Calculated properties

Formula	Symmetry	System	Theory	Result
orthorhombic Na3LiP2O7	C2221, no. 20	at T = 300 K	r2SCAN	size of cubic forces relative to harmonic forces in per cent for classical thermal motion 15; percent of heat-carrying phonon scattering due to four-phonon processes 30
orthorhombic BaAl2S4	Cccm, no. 66	at T = 600 K	r2SCAN+rVV10	size of cubic forces relative to harmonic forces in per cent for classical thermal motion 23; percent of heat-carrying phonon scattering due to four-phonon processes 13; wave-like tunneling share of κ_L in percent 7
tetragonal Zn2SiTe4	I-42m, no. 121	at T = 300 K	r2SCAN+rVV10	size of cubic forces relative to harmonic forces in per cent for classical thermal motion 19; percent of heat-carrying phonon scattering due to four-phonon processes 9; wave-like tunneling share of κ_L in percent 1
triclinic Ba2V2O7	P-1, no. 2	at T = 300 K	r2SCAN	size of cubic forces relative to harmonic forces in per cent for classical thermal motion 15; percent of heat-carrying phonon scattering due to four-phonon processes 12; wave-like tunneling share of κ_L in percent 29
tetragonal BaZrN2	P4/nmm, no. 129	at T = 600 K	r2SCAN	size of cubic forces relative to harmonic forces in per cent for classical thermal motion 19; percent of heat-carrying phonon scattering due to four-phonon processes 19; wave-like tunneling share of κ_L in percent 12
I-Cu2WSe4	-	at T = 600 K	r2SCAN+rVV10	size of cubic forces relative to harmonic forces in per cent for classical thermal motion 25; percent of heat-carrying phonon scattering due to four-phonon processes 19; wave-like tunneling share of κ_L in percent 5
rhombohedral RbV(SO4)2	R-3, no. 148	at T = 300 K	r2SCAN+U	size of cubic forces relative to harmonic forces in per cent for classical thermal motion 14; percent of heat-carrying phonon scattering due to four-phonon processes 18; wave-like tunneling share of κ_L in percent 12
CaAg2O4	I41/a	at 600 K	r2SCAN	size of cubic forces relative to harmonic forces in per cent for classical thermal motion 22; percent of heat-carrying phonon scattering due to four-phonon processes 8; wave-like tunneling share of κ_L in percent 8
cubic Nb3Te	Pm-3n, no. 223	at T = 600 K	r2SCAN	size of cubic forces relative to harmonic forces in per cent for classical thermal motion 17; percent of heat-carrying phonon scattering due to four-phonon processes 18; wave-like tunneling share of κ_L in percent 4
orthorhombic Mn2SnS4	Cmmm, no. 65	at T = 300 K	r2SCAN	size of cubic forces relative to harmonic forces in per cent for classical thermal motion 20; percent of heat-carrying phonon scattering due to four-phonon processes 8; wave-like tunneling share of κ_L in percent 9
orthorhombic FeAl6	Cmcm, no. 63	at T = 600 K	r2SCAN	size of cubic forces relative to harmonic forces in per cent for classical thermal motion 23; percent of heat-carrying phonon scattering due to four-phonon processes 16; wave-like tunneling share of κ_L in percent 27
trigonal ZnS	P3m1, no. 156	at T = 300 K	r2SCAN	size of cubic forces relative to harmonic forces in per cent for classical thermal motion 20; percent of heat-carrying phonon scattering due to four-phonon processes 18; wave-like tunneling share of κ_L in percent 2
monoclinic Sr2TiIrO6	C2/m, no. 12	at T = 600 K	r2SCAN	size of cubic forces relative to harmonic forces in per cent for classical thermal motion 20; percent of heat-carrying phonon scattering due to four-phonon processes 25; wave-like tunneling share of κ_L in percent 25
monoclinic Nd2NiMnO6	P21/c, no. 14	at T = 300 K	r2SCAN+U	size of cubic forces relative to harmonic forces in per cent for classical thermal motion 14; percent of heat-carrying phonon scattering due to four-phonon processes 4; wave-like tunneling share of κ_L in percent 7
hexagonal YN	P63/mmc, no. 194	at T = 600 K	r2SCAN	size of cubic forces relative to harmonic forces in per cent for classical thermal motion 18; percent of heat-carrying phonon scattering due to four-phonon processes 8; wave-like tunneling share of κ_L in percent 1
α-Ce2S3	-	at T = 600 K	r2SCAN	size of cubic forces relative to harmonic forces in per cent for classical thermal motion 23; percent of heat-carrying phonon scattering due to four-phonon processes 10; wave-like tunneling share of κ_L in percent 19